* Nb4VN5 (I4/mmm): r2SCAN (remark: another spin order may be lower) magnetic moment 1.75 μB/formula unit
* tetragonal Fe₂CoPd (P4/mmm): PBE (remark: another spin order may be lower) total magnetization 7.72 μB per formula unit
* trigonal TiCr₂CN₂ (P3m1): BEEF-vdW (remark: another spin order may be lower) net moment per formula unit 0.54 μB
* trirutile ZnSb₂O₆: HSE06 magnetic moment 0.00 μB per formula unit
* tetragonal MgSnAs₂ (P-4m2): r2SCANh magnetic moment 0.00 μB per formula unit
* trigonal NbNi₈Pt₃ (P3m1): r2SCAN magnetic moment 4.64 μB per formula unit
* CrAlSe3 (P21/m): revTPSS (remark: other calculations of this phase find no net moment) total magnetic moment per formula unit 3.0 Bohr magnetons
* orthorhombic Ho₃GaTe₂ (Immm): r2SCAN+rVV10 (remark: 4f moments left out) magnetic moment per formula unit 0.00 μB